First-principles data

[r2SCAN + spin-orbit coupling] monoclinic SrBaAs6 (Cm), n-type carriers (remark: The undoped crystal's own electrons and holes change the coefficient by 10 μV/K or more up to 10²⁰ per cm³ at 300 K, up to 10²⁰ at 600 K and up to 10²⁰ at 900 K, and the second set's often at heavier doping and lower temperature too. Those values, of which some even have their sign reversed, hang on the overlap, and on giving electrons and holes the same relaxation time. r2SCAN can close a real gap. HSE06 gives these bands a gap of 0.03 eV): Seebeck coefficient at 600 K (doping 1e+18 per cm³) = 2 μV/K, Seebeck coefficient at 600 K (doping 1e+19 per cm³) = 0 μV/K, Seebeck coefficient at 600 K (doping 1e+20 per cm³) = -28 μV/K, Seebeck coefficient at 600 K (doping 1e+21 per cm³) = -70 μV/K
[r2SCAN meta-GGA] cubic AlNi24Fe3Si4 (Pm-3m): volume = 11 Å³/atom
[DFT (PBEsol)] hexagonal CuSrSb (11-20) surface (P6_3/mmc), 8.9 Å film: surface ionization energy = 3.7 eV
[r2SCAN meta-GGA] trigonal ReSc2 (P-3m1): volume = 21 Å³/atom
[HSE06 hybrid DFT] tetragonal Al2La2CaO7 (I4/mmm): net magnetic moment = 0.0 μB/atom
[PBEsol+D3(BJ)] MgZn5S5Se (P3m1), Bi substituting for Se, 1 in 4 (remark: doubtful: the moment doesn't fit the electron count, so bands are partly filled on this k-mesh): net spin moment of the cell = 0.555 μB, largest spin moment on one atom = 0.262 μB
[r2SCAN meta-GGA] rhombohedral potassium tin tribromide (KSnBr3) (R3c): mean electronic relative permittivity = 3.673, long-wavelength refractive index (mean over directions) = 1.916
[HSE06 hybrid DFT] rhombohedral UBa3NaS6 (R-3c): calculated band gap = 2.7 eV
[HSE06 hybrid DFT] cubic IrMoZrHf (F-43m), neutral antisite molybdenum on the hafnium sublattice, 32-atom cell, from the pure elements (remark: doubtful: it includes the strain energy of another functional's geometry): formation energy = 0.7 eV
[r2SCAN meta-GGA] orthorhombic Ir3Ru3Nb2 (Pmmm), recoil-free γ-ray resonance absorption by iridium-193: mean isomer shift against Ir metal = 1.08 mm/s
[r2SCAN meta-GGA] Nb5RuIr4 (P4/mmm): bulk modulus = 267 GPa
[r2SCAN meta-GGA] ferroelectric orthorhombic hafnium oxide, hafnium monovacancy (remark: v_Hf(-4) may not be converged; v_Hf can rearrange into a lower defect): transition level above valence band (-2/-4) = 1.11 eV
[DFT-LDA] triclinic BiMgSbF12 (P1): volume = 12 Å³/atom
[r2SCAN meta-GGA] AcRu2Si2 (I4/mmm): calculated band gap = 0.0 eV
[r2SCAN meta-GGA] monoclinic InCdCsP2 (100) surface (C2/m), 20.5 Å film: calculated smallest direct gap = 1.041 eV
[r2SCAN + spin-orbit coupling] In2Te3 (Imm2), holes (remark: The undoped crystal's own electrons and holes change the coefficient by 10 μV/K or more up to 10¹⁸ per cm³ at 600 K and up to 10¹⁹ at 900 K, and the second set's often at heavier doping and lower temperature too. Those values, of which some even have their sign reversed, hang on the gap, and on giving electrons and holes the same relaxation time. r2SCAN usually makes a gap too narrow. HSE06 gives these bands a gap of 0.86 eV): Seebeck coefficient at 300 K (doping 1e+18 per cm³) = 516 μV/K, Seebeck coefficient at 300 K (doping 1e+19 per cm³) = 322 μV/K, Seebeck coefficient at 300 K (doping 1e+20 per cm³) = 142 μV/K, Seebeck coefficient at 300 K (doping 1e+21 per cm³) = 23 μV/K